| compound | space group | method | result |
|---|---|---|---|
| Y₃MnB₇ | Cmcm | r²SCAN | unit cell volume 504.7 Å³; number of atoms in the cell 44; volume per atom 11.47 Å³ |
| pyrochlore Lu2Ti2O7 | Fd-3m | MACE-MPA-0 (machine-learned potential) | unit cell volume 1010 Å³; number of formula units Z 8 |
| quartz-type boron phosphate | P3₁21 | r²SCAN | unit cell volume 172.4 Å³; number of formula units Z 3 |
| paraelectric SbSI | Pnma | SevenNet-l3i5+D3(BJ) (machine-learned potential) | volume of the conventional unit cell 347.0 Å³; number of atoms in the cell 12 |